Simulation summary

r2SCAN meta-GGA gives GeSiN₂O [No. 8] a volume of 12.8 Å³/atom.